Simulation summary

| compound | space group | theory | remark | result |
|---|---|---|---|---|
| MgSc₂Sb₂ | #127 | r2SCAN | - | volume of the unit cell (Z = 2) 235.5 Å³; volume per atom 23.55 Å³ |
| Hf3Sn | Pm-3m | LDA | - | cell volume 81.20 Å³; number of atoms in the cell 4; volume per atom 20.30 Å³ |
| strontium digallide | #191 | PBE | - | cell volume V 78.97 Å³; number of formula units Z 1; volume per atom 26.32 Å³ |
| PbSnAs2 | R3m | PET-OMAD-S+D3(BJ) (machine-learned potential) | - | conventional cell volume (hexagonal axes, 12 atoms) 377.9 Å³ |
| TiSbP₃ | #6 | SevenNet-0 (machine-learned potential) | - | unit-cell volume 91.93 Å³; number of formula units Z 1; volume per atom 18.39 Å³ |
| brannerite-type magnesium metavanadate | - | B3LYP | it relaxed far from the starting structure | unit-cell volume 244.8 Å³; number of formula units Z 2 |
| SnMoS4 | P-6m2 | LDA | - | cell volume V (Z = 1) 112.3 Å³; volume per atom 18.72 Å³ |
| Zn₄Cu₄ScYSr₂ | #12 | HISS | - | unit cell volume (Z = 2) 514.0 Å³; volume per atom 21.42 Å³ |
| SnNbPb₂O₆ | #25 | MACE-MPA-0 (machine-learned potential) | - | unit cell volume 161.1 Å³; number of atoms in the cell 10 |
| CuAs2O4 | P42/mbc | r2SCAN+U+rVV10 | - | unit-cell volume 402.4 Å³; number of formula units Z 4; volume per atom 14.37 Å³ |
| Zr₄SiGe₇ | #8 | PBEsol | - | unit-cell volume 421.5 Å³; number of formula units Z 2 |
| Ga₂Cu₂YLa | #164 | r2SCAN | - | cell volume V (6 atoms) 124.1 Å³; volume per atom 20.68 Å³ |
| KMnF3 | P21/m | PBEsol | not the ground state | cell volume 289.5 Å³; number of atoms in the cell 20 |
| Na₃Au | #139 | r2SCAN | - | unit-cell volume (Z = 2) 190.7 Å³ |
| antimony(V) fluoride | #4 | r2SCAN+U | - | unit cell volume (12 atoms) 196.6 Å³ |
| V₅Hf | #10 | r2SCAN | - | unit cell volume (Z = 1) 88.42 Å³ |
| HgCaRb₂F₆ | #225 | PET-MAD-S 1.6 (machine-learned potential) | - | volume of the unit cell 725.4 Å³; number of atoms in the cell 40 |
| delafossite CuAlO2 | R-3m | HSE06 | - | unit-cell volume (hexagonal axes) 119.5 Å³; number of atoms in the cell 12 |
| ordered Hg₀.₅Zn₀.₅S₀.₅Se₀.₅ | #160 | Stillinger-Weber (force field) | - | volume of the conventional unit cell (hexagonal axes, 48 atoms) 1143 Å³ |
| ordered Mo₀.₅W₀.₅O₂ | #123 | HSE06 | - | volume of the unit cell 59.11 Å³; number of atoms in the cell 6 |
| NbCo5 | Cmmm | r2SCAN | - | unit cell volume (Z = 2) 140.4 Å³ |
| TaNb₂HfC₄ | #25 | optB88-vdW | - | unit-cell volume 93.30 Å³; number of formula units Z 1; volume per atom 11.66 Å³ |
| Sr₂TlNaI₆ | #146 | r2SCAN+rVV10 | - | unit cell volume (hexagonal axes, 30 atoms) 1322 Å³ |
| 3R-tantalum(IV) selenide | - | rev-vdW-DF2 | - | conventional cell volume (hexagonal axes, 9 atoms) 198.1 Å³; volume per atom 22.01 Å³ |
| calcium subnitride | #141 | r2SCAN | - | unit cell volume 268.8 Å³; number of formula units Z 4; volume per atom 22.40 Å³ |
| ZrSc | #187 | r2SCAN | - | cell volume 47.92 Å³; number of atoms in the cell 2 |
| GaSBr | #31 | LDA | - | unit-cell volume (6 atoms) 142.2 Å³ |
| ReWS₄ | #8 | PBE+D3(BJ) | - | unit cell volume (12 atoms) 205.6 Å³ |
| GaKTe₂ | #122 | r2SCAN | - | unit cell volume (Z = 4) 582.6 Å³; volume per atom 36.41 Å³ |
| AlCoMg₃₀O₃₂ | #123 | r2SCAN+U | - | unit cell volume (Z = 1) 593.3 Å³ |
| Pb₂Ca | #166 | r2SCAN+rVV10 | - | cell volume V (hexagonal axes, 9 atoms) 299.2 Å³ |
| HgSi₂O₅ | #5 | r2SCANh | - | cell volume (16 atoms) 254.1 Å³ |